Simulation summary

| Compound | Space group | System | Theory | Result |
|---|---|---|---|---|
| ordered In0.5Al0.25Ga0.25S | I-42m | - | DFT-HSE06 | frequency of the lowest Γ-point optical mode (negative values denote imaginary frequencies) 45.57 cm-1 |
| rubidium chromium protactinium oxide RbCr2PaO8 | C2/m | - | DFT-r2SCAN | μ_Cr 0.70 μB; μ_Pa 0.08 μB |
| CaPd4Al8 intermetallic | I4/mmm | - | r²SCAN+rVV10 | magnetic moment per atom 0.00 μB per atom |
| calcium palladium arsenide CaPdAs | Pnma | - | DFT-r2SCAN | lightness (L*) 56; CIELAB red-green coordinate a* -3; b* coordinate in CIELAB colour space -16; C* (CIELAB color) 16 |
| ordered MgHf0.5Ti0.5N2 | P2/m | mobile holes (h⁺) | HSE06 + spin-orbit coupling | Seebeck coefficient α for a doping density of 1e+18/cm³ at 900 K 698 μV/K; Seebeck coefficient α for a doping density of 1e+19/cm³ at 900 K 500 μV/K; Seebeck coefficient α for a doping density of 1e+20/cm³ at 900 K 311 μV/K; Seebeck coefficient α for a doping density of 1e+21/cm³ at 900 K 155 μV/K |
| 4H-SiC | - | nearest-neighbor C_{i}–F_{i} pair | DFT-HSE06 | total magnetic moment in charge state -2 1 μB; total magnetic moment in charge state -3 0 μB |
| Ta3Pt4 intermetallic | I4/mmm | (110) surface plane, film 7.1 angstroms in thickness | optPBE-vdW | vacuum work function 4.89 eV |
| C13H13ClO5 | C2 | - | DFT-HSE06 | theoretical band gap 3.99 eV |